According to PBE, Ba2NdBiO6 [Fm-3m] has a unit-cell volume of 693.2 Å³ and a number of atoms in the cell of 40. According to PBEsol, Cs2PbGeI6 [Fm-3m] has a volume of the unit cell (Z = 4) of 1763 Å³ and a volume per atom of 44.08 Å³. According to PBEsol, SnGeO4 [C2] has a volume of the conventional unit cell (24 atoms) of 446.7 Å³ and a volume per atom of 18.61 Å³. At the r2SCAN+rVV10 level, Cs2NaPa3S8 [R3m] shows a unit cell volume (hexagonal axes, 42 atoms) of 1451 Å³. According to r2SCAN, Li2BaSe2 [P-3m1] has a unit cell volume (5 atoms) of 129.3 Å³ and a volume per atom of 25.86 Å³. According to r2SCAN, CuS [F-43m] has a unit cell volume (8 atoms) of 137.8 Å³ and a volume per atom of 17.23 Å³. At the r2SCAN+rVV10 level, SrGeOSe2 [P212121] shows a unit cell volume of 481.0 Å³ and a number of formula units Z of 4. At the HSE06 level, LiCa4TaNb2O12 [I4/mmm] shows a unit cell volume of 497.2 Å³ and a number of formula units Z of 2. At the r2SCAN level, Li3Ce3HfS8 [R-3m] shows a conventional cell volume (hexagonal axes, 45 atoms) of 1038 Å³. At the r2SCAN+U level, MgMnFeF6 [P-421m] shows a unit cell volume (Z = 2) of 217.4 Å³. According to PET-OMat-S (machine-learned potential), Ru5Ni3 [Im-3m] has a unit-cell volume (Z = 2) of 206.6 Å³ and a volume per atom of 12.91 Å³. According to SevenNet-0+D3(BJ) (machine-learned potential), CsNa2TaSe3S [Cm] (remark: doubtful: it relaxed to a cell whose proportions differ from the given one's by over 8%) has a volume of the unit cell of 468.5 Å³, a number of atoms in the cell of 16 and a volume per atom of 29.28 Å³. At the r2SCAN+U level, ZnV2O4 [P1] shows a unit cell volume of 448.6 Å³, a number of formula units Z of 6 and a volume per atom of 10.68 Å³. At the rev-vdW-DF2 level, Bi2TeS2 [P3m1] shows a cell volume of 290.2 Å³ and a number of formula units Z of 2. At the r2SCAN level, Zr12Sn2RuO28(AsO4) [I-42m] shows a unit cell volume (Z = 2) of 1078 Å³. At the rev-vdW-DF2 level, Cs2RbCoO6 [Fm-3m] shows a cell volume of 759.4 Å³ and a number of formula units Z of 4. At the r2SCAN+rVV10 level, CoPt8 [I4/mmm] shows a unit cell volume (Z = 2) of 265.8 Å³ and a volume per atom of 14.77 Å³. According to HSE06+D3, KLiBi2O6 [P-31m] has a cell volume (10 atoms) of 158.7 Å³. According to r2SCAN, Sn2SiGe5C2 [Cm] has a unit-cell volume of 392.1 Å³ and a number of atoms in the cell of 20. According to MACE-MPA-0 (machine-learned potential), PbCdTe2O6 [Pm] has a conventional cell volume of 173.5 Å³ and a number of formula units Z of 1. According to HSE06, Ca14CdZnO16 [P4/mmm] has a unit cell volume of 431.7 Å³ and a number of formula units Z of 1. According to PBE, SiSn [Pmma] has a conventional cell volume of 110.5 Å³ and a number of atoms in the cell of 4. At the PET-MAD-S 1.6 (machine-learned potential) level, Ba2CuN2 [I4/mmm] shows a conventional cell volume (10 atoms) of 214.8 Å³. According to PBEsol, Hf2NbAs [P4/mmm] has a unit-cell volume (4 atoms) of 73.42 Å³. According to PET-OMAD-S (machine-learned potential), LiIn3 [Pm-3m] has a volume of the conventional unit cell of 89.50 Å³ and a number of atoms in the cell of 4. According to HSE06, Ta4VW5 [P4/mmm] has a volume of the unit cell (10 atoms) of 162.8 Å³. At the PBEsol level, HfTiO4 [P21] shows a cell volume of 121.7 Å³ and a number of atoms in the cell of 12. At the LDA level, GaAlNP [Pmm2] shows a conventional cell volume of 59.08 Å³ and a number of atoms in the cell of 4. According to PBEsol, Cs2Na2ZrS3Se [P1] has a volume of the unit cell (9 atoms) of 330.4 Å³. According to r2SCAN, Y2O2(CO3) [C2/c] has a unit cell volume (96 atoms) of 1163 Å³. At the PET-MAD-S 1.6 (machine-learned potential) level, YN [P-6m2] shows a conventional cell volume (2 atoms) of 29.39 Å³. At the r2SCAN+rVV10 level, K2Pt(SH)6 [P-3] shows a unit cell volume (Z = 1) of 275.7 Å³ and a volume per atom of 18.38 Å³.